We ran r²SCAN+rVV10 shifted to the HSE06 gap on C$_{16}$H$_{15}$N$_3$O$_3$S in P$\bar{1}$, No. 2 and found that its static index of refraction (electronic only) is 1.92, its electronic contribution to the dielectric constant is 3.70, its index of refraction n for 589 nm light is 2.08, its static electronic birefringence is 0.694, its birefringence at 589 nm is 0.996 and its absorption threshold for vertical transitions at α = 1 μm⁻¹ is 2.84 eV.
When LuI3 in R-3 is calculated with r²SCAN+rVV10 shifted to the HSE06 gap, the static index of refraction (electronic only) is 2.11, the electronic contribution to the dielectric constant is 4.44, the index of refraction n for 589 nm light is 2.19, the static electronic birefringence is 0.032, the birefringence at 589 nm is 0.041 and the reciprocal dispersive power is 18.
When Na2PuF6 in Immm is calculated with r²SCAN shifted to the HSE06 gap, the static index of refraction (electronic only) is 1.51, the electronic contribution to the dielectric constant is 2.28, the index of refraction n for 589 nm light is 1.52, the static electronic birefringence is 0.037, the birefringence at 589 nm is 0.038 and the reciprocal dispersive power is 58.
We ran r²SCAN+rVV10 shifted to the HSE06 gap on Br$_4$Fr$_3$Na in Cmmm, No. 65 and found that its static index of refraction (electronic only) is 1.67, its electronic contribution to the dielectric constant is 2.78, its index of refraction n for 589 nm light is 1.70, its static electronic birefringence is 0.002, its birefringence at 589 nm is 0.003 and its reciprocal dispersive power is 35.
When MgZrTeO6 in P-31c is calculated with r²SCAN shifted to the HSE06 gap, the static index of refraction (electronic only) is 1.91, the electronic contribution to the dielectric constant is 3.66, the index of refraction n for 589 nm light is 1.95, the static electronic birefringence is 0.136, the birefringence at 589 nm is 0.145 and the reciprocal dispersive power is 39.
We ran r²SCAN shifted to the HSE06 gap on IrK$_3$O$_6$Sr$_2$ in C2/m, No. 12 and found that its static index of refraction (electronic only) is 2.07, its electronic contribution to the dielectric constant is 4.27, its index of refraction n for 589 nm light is 1.74, its static electronic birefringence is 0.210, its birefringence at 589 nm is 0.834 and its absorption threshold for vertical transitions at α = 1 μm⁻¹ is 1.73 eV.
When KO$_5$Rb$_3$Sb$_2$ in Cm, No. 8 is calculated with r²SCAN shifted to the HSE06 gap, the static index of refraction (electronic only) is 1.76, the electronic contribution to the dielectric constant is 3.11, the index of refraction n for 589 nm light is 1.81, the static electronic birefringence is 0.069, the birefringence at 589 nm is 0.081 and the reciprocal dispersive power is 20.
We ran r²SCAN+rVV10 shifted to the HSE06 gap on C$_2$H$_{10}$AlB$_5$N$_2$O$_{10}$ in Pc, No. 7 and found that its static index of refraction (electronic only) is 1.52, its electronic contribution to the dielectric constant is 2.32, its index of refraction n for 589 nm light is 1.53, its static electronic birefringence is 0.032, its birefringence at 589 nm is 0.033 and its reciprocal dispersive power is 85.
We ran r²SCAN+U+rVV10 shifted to the HSE06 gap on Br$_6$MnNa$_2$Pb in R3, No. 146 and found that its static index of refraction (electronic only) is 1.96, its electronic contribution to the dielectric constant is 3.83, its index of refraction n for 589 nm light is 2.03, its static electronic birefringence is 0.005, its birefringence at 589 nm is 0.003 and its reciprocal dispersive power is 19.
When GdBrCl2 in C2/m is calculated with r²SCAN+rVV10 shifted to the HSE06 gap, the static index of refraction (electronic only) is 1.74, the electronic contribution to the dielectric constant is 3.03, the index of refraction n for 589 nm light is 1.77, the static electronic birefringence is 0.046, the birefringence at 589 nm is 0.051 and the reciprocal dispersive power is 41.
We ran r²SCAN shifted to the HSE06 gap on Pb3Zn3(TeO6)(PO4)2 in P321 and found that its static index of refraction (electronic only) is 1.90, its electronic contribution to the dielectric constant is 3.62, its index of refraction n for 589 nm light is 1.94, its static electronic birefringence is 0.006, its birefringence at 589 nm is 0.006 and its reciprocal dispersive power is 36. When Pb3Zn3(TeO6)(PO4)2 (kuksite, Cmmm) is measured, the refractive index is 1.981 (at 589 nm, greatest principal value).
We ran r²SCAN shifted to the HSE06 gap + spin-orbit coupling on Be$_2$Te$_3$Zn in Cc, No. 9 and found that its static index of refraction (electronic only) is 2.66, its electronic contribution to the dielectric constant is 7.07, its index of refraction n for 589 nm light is 2.85, its static electronic birefringence is 0.017, its birefringence at 589 nm is 0.023 and its absorption threshold for vertical transitions at α = 1 μm⁻¹ is 3.37 eV.
When Li$_3$O$_4$V in Pmn2$_1$, No. 31 is calculated with r²SCAN shifted to the HSE06 gap, the static index of refraction (electronic only) is 1.85, the electronic contribution to the dielectric constant is 3.42, the index of refraction n for 589 nm light is 1.89, the static electronic birefringence is 0.004, the birefringence at 589 nm is 0.004 and the reciprocal dispersive power is 31.
We ran r²SCAN+rVV10 shifted to the HSE06 gap on Fr$_2$Se$_3$U in Cmcm, No. 63 and found that its static index of refraction (electronic only) is 2.01, its electronic contribution to the dielectric constant is 4.05, its index of refraction n for 589 nm light is 2.09, its static electronic birefringence is 0.092, its birefringence at 589 nm is 0.123 and its absorption threshold for vertical transitions at α = 1 μm⁻¹ is 2.83 eV.
When Mg2V3O8 in P63mc is calculated with r²SCAN+U shifted to the HSE06 gap, the static index of refraction (electronic only) is 2.24, the electronic contribution to the dielectric constant is 5.00, the index of refraction n for 589 nm light is 2.43, the static electronic birefringence is 0.365, the birefringence at 589 nm is 0.547 and the absorption threshold for vertical transitions at α = 1 μm⁻¹ is 2.48 eV.
When In2UBr4Cl2 in C2/m is calculated with r²SCAN+U shifted to the HSE06 gap, the static index of refraction (electronic only) is 1.96, the electronic contribution to the dielectric constant is 3.83, the index of refraction n for 589 nm light is 2.03, the static electronic birefringence is 0.054, the birefringence at 589 nm is 0.062 and the reciprocal dispersive power is 17.
We ran r²SCAN+rVV10 shifted to the HSE06 gap on KPrSSe in R3m, No. 160 and found that its static index of refraction (electronic only) is 2.23, its electronic contribution to the dielectric constant is 4.99, its index of refraction n for 589 nm light is 2.37, its static electronic birefringence is 0.130, its birefringence at 589 nm is 0.175 and its reciprocal dispersive power is 11.
We ran r²SCAN shifted to the HSE06 gap on scheelite-type GeO$_4$Zr and found that its static index of refraction (electronic only) is 2.03, its electronic contribution to the dielectric constant is 4.12, its index of refraction n for 589 nm light is 2.06, its static electronic birefringence is 0.047, its birefringence at 589 nm is 0.051 and its reciprocal dispersive power is 46.
We ran r²SCAN shifted to the HSE06 gap on AgCuGeHgS$_4$ in I$\bar{4}$, No. 82 and found that its static index of refraction (electronic only) is 2.85, its electronic contribution to the dielectric constant is 8.14, its index of refraction n for 589 nm light is 3.06, its static electronic birefringence is 0.008, its birefringence at 589 nm is 0.003 and its absorption threshold for vertical transitions at α = 1 μm⁻¹ is 1.06 eV.
When B$_4$BaBi$_2$O$_{10}$ in P2$_1$/c, No. 14 is calculated with r²SCAN shifted to the HSE06 gap, the static index of refraction (electronic only) is 1.96, the electronic contribution to the dielectric constant is 3.83, the index of refraction n for 589 nm light is 2.00, the static electronic birefringence is 0.041, the birefringence at 589 nm is 0.046 and the reciprocal dispersive power is 34.
We ran r²SCAN shifted to the HSE06 gap on AgF$_6$MgTl in P4$_2$nm, No. 102 and found that its static index of refraction (electronic only) is 1.61, its electronic contribution to the dielectric constant is 2.60, its index of refraction n for 589 nm light is 1.67, its static electronic birefringence is 0.023, its birefringence at 589 nm is 0.018 and its absorption threshold for vertical transitions at α = 1 μm⁻¹ is 2.60 eV.
We ran r²SCAN shifted to the HSE06 gap on Li$_3$S$_8$VY$_3$ in R$\bar{3}$m, No. 166 and found that its static index of refraction (electronic only) is 2.49, its electronic contribution to the dielectric constant is 6.21, its index of refraction n for 589 nm light is 2.71, its static electronic birefringence is 0.225, its birefringence at 589 nm is 0.253 and its absorption threshold for vertical transitions at α = 1 μm⁻¹ is 1.69 eV.
We ran r²SCAN+U shifted to the HSE06 gap on NiO$_2$Sb in C222$_1$, No. 20 and found that its static index of refraction (electronic only) is 3.02, its electronic contribution to the dielectric constant is 9.15, its index of refraction n for 589 nm light is 2.92, its static electronic birefringence is 1.089, its birefringence at 589 nm is 0.573 and its absorption threshold for vertical transitions at α = 1 μm⁻¹ is 0.84 eV.
We ran r²SCAN shifted to the HSE06 gap on Cu$_9$H$_2$O$_{20}$P$_4$ in P$\bar{1}$, No. 2 and found that its static index of refraction (electronic only) is 1.87, its electronic contribution to the dielectric constant is 3.51, its index of refraction n for 589 nm light is 1.93, its static electronic birefringence is 0.132, its birefringence at 589 nm is 0.160 and its reciprocal dispersive power is 19.
We ran r²SCAN shifted to the HSE06 gap on BrO$_2$PbSb in Cmcm, No. 63 and found that its static index of refraction (electronic only) is 2.33, its electronic contribution to the dielectric constant is 5.42, its index of refraction n for 589 nm light is 2.44, its static electronic birefringence is 0.132, its birefringence at 589 nm is 0.138 and its reciprocal dispersive power is 16.
When MnNa$_6$Ni$_3$O$_{12}$Sb$_2$ in P2, No. 3 is calculated with r²SCAN+U shifted to the HSE06 gap, the static index of refraction (electronic only) is 1.84, the electronic contribution to the dielectric constant is 3.38, the index of refraction n for 589 nm light is 1.87, the static electronic birefringence is 0.089, the birefringence at 589 nm is 0.101 and the reciprocal dispersive power is 33.
We ran r²SCAN shifted to the HSE06 gap on CaO$_6$RhSr$_2$ in Fm$\bar{3}$m, No. 225 and found that its static index of refraction (electronic only) is 2.69, its electronic contribution to the dielectric constant is 7.24, its index of refraction n for 589 nm light is 2.36, its absorption threshold for vertical transitions at α = 1 μm⁻¹ is 1.62 eV, its calculated blueshift of the absorption onset from the bandgap is 0.71 eV and its absorption threshold for vertical transitions at α = 10 μm⁻¹ is 1.81 eV.
We ran r²SCAN shifted to the HSE06 gap + spin-orbit coupling on Ac$_2$I$_2$Pb in R$\bar{3}$m, No. 166 and found that its static index of refraction (electronic only) is 3.32, its electronic contribution to the dielectric constant is 11.0, its index of refraction n for 589 nm light is 2.61, its static electronic birefringence is 0.762, its birefringence at 589 nm is 0.837 and its absorption threshold for vertical transitions at α = 1 μm⁻¹ is 0.73 eV.
When Rb₂MoBrCl₆ in P1 is calculated with r²SCAN+U+rVV10 shifted to the HSE06 gap, the static index of refraction (electronic only) is 2.16, the electronic contribution to the dielectric constant is 4.69, the index of refraction n for 589 nm light is 1.85, the static electronic birefringence is 0.684, the birefringence at 589 nm is 0.315 and the absorption threshold for vertical transitions at α = 1 μm⁻¹ is 1.06 eV.
We ran r²SCAN shifted to the HSE06 gap on Na2ZnSe2 in Ibam and found that its static index of refraction (electronic only) is 2.18, its electronic contribution to the dielectric constant is 4.76, its index of refraction n for 589 nm light is 2.31, its static electronic birefringence is 0.091, its birefringence at 589 nm is 0.104 and its reciprocal dispersive power is 12.
When AgCl$_6$LiNp in P$\bar{3}$1c, No. 163 is calculated with r²SCAN+rVV10 shifted to the HSE06 gap, the static index of refraction (electronic only) is 1.90, the electronic contribution to the dielectric constant is 3.60, the index of refraction n for 589 nm light is 1.96, the static electronic birefringence is 0.012, the birefringence at 589 nm is 0.012 and the reciprocal dispersive power is 17.
We ran r²SCAN shifted to the HSE06 gap on Cs$_6$F$_8$Pb in R$\bar{3}$, No. 148 and found that its static index of refraction (electronic only) is 1.58, its electronic contribution to the dielectric constant is 2.51, its index of refraction n for 589 nm light is 1.60, its static electronic birefringence is 0.003, its birefringence at 589 nm is 0.003 and its reciprocal dispersive power is 52.